{"compound": "NaEuP2S6", "space_group": "P-1", "method": "r²SCAN", "unit-cell volume [Å³]": 473.8, "number of formula units Z": 2}
{"compound": "trigonal CdCrPuO6", "space_group": "P-31c", "method": "r²SCAN+U", "cell volume V [Å³]": 228.1, "number of formula units Z": 2}
{"compound": "monoclinic Tl2SnS3", "space_group": "C2/m", "method": "r²SCAN+rVV10", "volume of the conventional unit cell (24 atoms) [Å³]": 651.1, "volume per atom [Å³]": 27.13}
{"compound": "tetragonal Na4Cd2Bi2O", "space_group": "I4/mmm", "method": "r²SCAN+rVV10", "unit cell volume [Å³]": 411.1, "number of atoms in the cell": 18}